Calculated properties

Calculations on Ga6S2OSe6 (space group Imm2) (on the lattice of Al6S2OSe6) with HLE16 (remark: doubtful) yield a hole mass (harmonic mean over directions) of 2.618 m_e. With r2SCAN, we obtain for cubic Xe (space group Im-3m, cubic) (shear strain of +2.4% between the [001] and [110] directions) (remark: doubtful) a hole mass (harmonic mean over directions) of 2.119 m_e. With r2SCAN, we obtain for orthorhombic Mg3P2O8 (space group Cmce, orthorhombic) ((001)-plane biaxial strain: +2%, cell clamped out of plane) (remark: doubtful) a hole mass (harmonic mean over directions) of 2.530 m_e. With r2SCAN, we obtain for orthorhombic KAuS2 (space group Cmcm, orthorhombic) (in the RbAuS2 lattice) a hole mass (harmonic mean over directions) of 1.218 m_e.